Simulation summary

PET-OMat-S (machine-learned potential) predicts that Mn3Si (space group Pm-3n) has a unit cell volume of 87.84 Å³, a number of formula units Z of 2 and a volume per atom of 10.98 Å³.

rigid-ion Morse (force field) gives cubic Sr3GeO5 (space group P-43m, No. 215) a unit cell volume (9 atoms) of 156.3 Å³.

DFT (LDA) predicts that rhombohedral Sc2HgS2Te2 (space group R3m, No. 160) has a unit cell volume (hexagonal axes) of 570.8 Å³ and a number of atoms in the cell of 21.

PBE0 gives demicheleite-(I) (BiSI) (space group Pnma) (remark: it relaxed far from the starting structure) a unit cell volume (Z = 4) of 402.5 Å³ and a volume per atom of 33.54 Å³.

hybrid DFT (HSE06) gives monoclinic Fe-Pt-Co compound Fe2Pt3Co7 (space group C2/m, No. 12) a unit cell volume of 314.8 Å³ and a number of formula units Z of 2.

DFT (LDA) predicts that orthorhombic Hg3ZnSe4 (mercury zinc selenide) (space group Amm2, No. 38) has a unit cell volume of 423.4 Å³ and a number of formula units Z of 2.

MS-PBEl gives PdGa (space group Pm-3m) a unit cell volume of 29.10 Å³ and a number of formula units Z of 1.

rev-vdW-DF2 predicts that ZnSiO3 (space group R3m) has a unit cell volume (hexagonal axes, 15 atoms) of 159.4 Å³ and a volume per atom of 10.63 Å³.